At the DFT-r2SCAN level, Pt2Ge3 [P63/mmc] shows an unscreened Drude plasma frequency ħω_p of 5.52 eV, a smallest principal value of unscreened ħω_p of 4.55 eV, a ħω of the lowest plasmon of 18.73 eV, a plasmonic figure of merit −ε′/ε″ at 633 nm of 0.19, a solar absorptivity of the opaque material of 36 % and a daylight transmittance of a 10 nm film of 18 %.
According to PBEsol+DMFT at 600 K with a fixed double counting, paramagnetic, Mn2Pd3 [I4/mmm] has a DMFT bandgap Eg in the PM phase of 0.0 eV, a largest equal-time local moment ⟨m_z²⟩^(1/2) from dynamical mean-field theory (DMFT) of 4.09 μB and a largest long-time local moment (z component, paramagnetic DMFT) of 4.00 μB.